Ca2CuO3 (Immm, No. 71), ε_[100] = -3%, uniaxial; HSE06; density of states within about 0.2 eV of the Fermi level 0.087 states/eV per atom; energy relative to the unstrained cell 6.657 meV/atom; uniaxial stress, positive in tension -5.832 GPa
Y2Rh5InAl2 (P4/mbm, No. 127); r²SCAN; plasma frequency 3.56 eV; rms Fermi velocity 4.51 ×10⁵ m/s; resistivity times mean free path 18.4 ×10⁻¹⁶ Ω m²; lowest plasma frequency 2.48 eV; highest plasma frequency 5.07 eV; resistivity times mean free path along best axis 9.79 ×10⁻¹⁶ Ω m²
CsOH·2H2O (Pca21), K on Cs's site, site 4a at 0.15 0.4 0.39, in the growth that favours it most; r²SCAN with HSE06 band edges; formation energy with Fermi level in mid gap 0.24 eV
AgInTe2 (P-4m2, No. 115); r²SCAN+rVV10; shear modulus 13.4 GPa; Young's modulus 36.7 GPa; Poisson ratio 0.36; density 5.94 g/cm³; hydrostatic bulk modulus 45.0 GPa; universal anisotropy index 1.0 [expt.: AgInTe2 (chalcopyrite, I-42d): density = 6.12 g/cm³ (X-ray), bulk modulus = 29.6 GPa]